DFT results

Formula  Symmetry  Functional  Result
Cu$_2$H$_3$Rb  Cmcm  DFT (r2SCAN)  m$_e$* (DOS) 1.0 m_0; effective density of states in the conduction band at room temperature 2.7e+19 cm^-3; energy separation to the next conduction band 0.00 eV; hole effective mass 1.5 m_0; density of states effective mass of holes 9.0 m_0; valence band effective density of states N$_v$ at room temperature 6.8e+20 cm^-3
Cu$_2$HfS$_2$Se  C2/m  DFT (r2SCAN)  m$_e$* (DOS) 0.93 m_0; effective density of states in the conduction band at room temperature 2.2e+19 cm^-3; energy separation to the next conduction band 0.61 eV; hole effective mass 1.4 m_0; density of states effective mass of holes 3.5 m_0; valence band effective density of states N$_v$ at room temperature 1.7e+20 cm^-3
EuAlTaO$_{5}$  #15  DFT (r2SCAN)  m$_e$* (DOS) 1.0 m_0; effective density of states in the conduction band at room temperature 2.6e+19 cm^-3; energy separation to the next conduction band of the same spin 0.13 eV; separation between the spin-up and spin-down conduction band minima 0.11 eV; density of states effective mass of holes 47 m_0; valence band effective density of states N$_v$ at room temperature 8.2e+21 cm^-3
Ba$_2$GdInSe$_5$  Cmc2$_1$  r2SCAN+rVV10  m$_e$* (DOS) 0.28 m_0; effective density of states in the conduction band at room temperature 3.7e+18 cm^-3; energy separation to the next conduction band of the same spin 0.58 eV; hole effective mass 1.0 m_0; density of states effective mass of holes 1.3 m_0; valence band effective density of states N$_v$ at room temperature 3.7e+19 cm^-3
Ba3Sr4O7  Immm  DFT (r2SCAN)  m$_e$* (DOS) 1.3 m_0; effective density of states in the conduction band at room temperature 3.5e+19 cm^-3; energy separation to the next conduction band 0.10 eV; hole effective mass 1.1 m_0; density of states effective mass of holes 3.7 m_0; valence band effective density of states N$_v$ at room temperature 1.8e+20 cm^-3
ClHgLiS  R3m  r2SCAN+rVV10  m$_e$* (DOS) 0.16 m_0; effective density of states in the conduction band at room temperature 1.6e+18 cm^-3; energy separation to the next conduction band 3.91 eV; hole effective mass 0.55 m_0; density of states effective mass of holes 2.0 m_0; valence band effective density of states N$_v$ at room temperature 6.9e+19 cm^-3
Ba$_6$Ga$_4$La$_2$O$_{15}$  Cc  DFT (r2SCAN)  m$_e$* (DOS) 0.46 m_0; effective density of states in the conduction band at room temperature 7.9e+18 cm^-3; energy separation to the next conduction band 0.19 eV; hole effective mass 5.9 m_0; density of states effective mass of holes 4.8 m_0; valence band effective density of states N$_v$ at room temperature 2.6e+20 cm^-3
AgCl$_8$H$_2$Pu  P$\bar{1}$  r2SCAN+rVV10  m$_e$* (DOS) 6.4 m_0; effective density of states in the conduction band at room temperature 4.1e+20 cm^-3; energy separation to the next conduction band of the same spin 0.56 eV; separation between the spin-up and spin-down conduction band minima 1.79 eV; hole effective mass 4.9 m_0; density of states effective mass of holes 8.8 m_0
(SF$_3$)(BF$_4$) (trifluorosulfonium tetrafluoroborate)  Pnma  r2SCAN+rVV10  m$_e$* (DOS) 10 m_0; effective density of states in the conduction band at room temperature 8.1e+20 cm^-3; energy separation to the next conduction band 0.00 eV; hole effective mass 13 m_0; density of states effective mass of holes 21 m_0; valence band effective density of states N$_v$ at room temperature 2.4e+21 cm^-3
AgRb$_2$S$_4$Ta  Fddd  r2SCAN+rVV10  m$_e$* (DOS) 4.2 m_0; effective density of states in the conduction band at room temperature 2.1e+20 cm^-3; energy separation to the next conduction band 0.00 eV; hole effective mass 1.8 m_0; density of states effective mass of holes 3.1 m_0; valence band effective density of states N$_v$ at room temperature 1.4e+20 cm^-3
AgCl$_6$KPu  P$\bar{3}$1c  r2SCAN+rVV10  m$_e$* (DOS) 20 m_0; effective density of states in the conduction band at room temperature 2.2e+21 cm^-3; energy separation to the next conduction band of the same spin 0.00 eV; hole effective mass 28 m_0; density of states effective mass of holes 20 m_0; valence band effective density of states N$_v$ at room temperature 2.3e+21 cm^-3
K3CeP2  Ibam  r2SCAN+rVV10  m$_e$* (DOS) 0.69 m_0; effective density of states in the conduction band at room temperature 1.5e+19 cm^-3; energy separation to the next conduction band of the same spin 0.10 eV; density of states effective mass of holes 24 m_0; valence band effective density of states N$_v$ at room temperature 2.9e+21 cm^-3; splitting between the top valence band and the next same-spin band 0.73 eV